Calculated properties

r2SCAN+rVV10 predicts that AsN2Se2 (C2/m) has a Vzz at the As nucleus of 2.25 ×10²¹ V/m², a quadrupole asymmetry parameter for arsenic of 0.26, a magnitude of the As quadrupole coupling constant of 16.9 MHz, a highest As NQR frequency of 8.55 MHz, a Vzz at the N nucleus of -11.4 ×10²¹ V/m² and a quadrupole asymmetry parameter for nitrogen of 0.01.